First-principles data

Formula & Space group & Case & Functional & Result \\
\hline
LaYO3 & R-3 & +1.5% biaxial strain in the (11-20) plane & DFT-r2SCAN & strain energy E$_{s}$ 3.769 meV atom⁻¹; mean in-plane normal stress in the tension-positive convention 2.464 GPa \\
monoclinic Au$_{2}$Cu$_{5}$ & C2/m & - & DFT-r2SCAN & Im ε$_{inter}$ at ħω = 3 eV 7.2; Im ε$_{inter}$ at ħω = 5 eV 5.3 \\
orthorhombic Zn$_{2}$AuAgSr & Imm2 & - & DFT-r2SCAN & plasma frequency 5.45 eV; Fermi-surface rms average of v$_{F}$ 8.41 ×10⁵ m/s; ρ$_{0λ}$ product 14.5 ×10⁻¹⁶ Ω m²; ω$_{p}$,min 5.03 eV; Drude plasma energy (maximum over directions) 5.75 eV; figure of merit ρλ along the optimal transport axis 12.4 ×10⁻¹⁶ Ω m² \\
rhombohedral SnPd$_{6}$La$_{2}$B & R-3m & - & DFT-r2SCAN & ΔH$_{f}$ -0.7 eV per atom \\